With OFR2, we obtain for NaScS2 in #164 a unit cell volume of 79.34 Å³ and a number of formula units Z of 1.
With hybrid DFT (HSE06), we obtain for Pt2Al3 in #164 a cell volume V of 79.52 Å³, a number of atoms in the cell of 5 and a volume per atom of 15.90 Å³.
With DFT (PBEsol), we obtain for U4N4ICl3 in #107 a volume of the unit cell of 483.2 Å³, a number of formula units Z of 2 and a volume per atom of 20.13 Å³.
Calculations on Lu2BiO2 in #139 with r²SCAN+rVV10 yield a cell volume of 187.0 Å³ and a number of formula units Z of 2.
Calculations on NaLi2AgCl4 in R3m with DFT (PBE) yield a volume of the conventional unit cell (hexagonal axes, 24 atoms) of 481.6 Å³.
With DFT (r2SCAN), we obtain for LaRhCuSi2 in #119 a unit cell volume (10 atoms) of 173.8 Å³.
Calculations on W3Fe in #65 with DFT (r2SCAN) yield a cell volume (Z = 2) of 119.6 Å³.
Calculations on Ga3PBi2 in Imm2 with DFT (PBE) yield a conventional cell volume (Z = 2) of 344.4 Å³ and a volume per atom of 28.70 Å³.
With r²SCAN+rVV10, we obtain for LaPt in #63 a unit cell volume of 199.1 Å³ and a number of formula units Z of 4.
With r²SCAN+U, we obtain for CdMn2UO6 in #73 a unit cell volume of 1071 Å³ and a number of formula units Z of 8.
Calculations on W4GaGeC2 in P-6m2 with DFT (PBEsol) yield a volume of the conventional unit cell (8 atoms) of 105.2 Å³ and a volume per atom of 13.15 Å³.
With MACE-MPA-0 (machine-learned potential), we obtain for Al2GeSiO7 in #8 a cell volume V (Z = 2) of 237.1 Å³.
Calculations on Nb4SiBi2 in #140 with DFT (r2SCAN) yield a conventional cell volume (Z = 4) of 559.7 Å³.
Calculations on GaInN2 in #129 with DFT (r2SCAN) yield a cell volume of 89.20 Å³ and a number of formula units Z of 2.
With SevenNet-0 (machine-learned potential), we obtain for ordered Sc0.4Ga0.4In0.2N in #71 a conventional cell volume of 224.2 Å³, a number of atoms in the cell of 20 and a volume per atom of 11.21 Å³.
Calculations on Th2Co15Ni2 in #166 with DFT (r2SCAN) yield a unit cell volume (hexagonal axes) of 739.9 Å³ and a number of formula units Z of 3.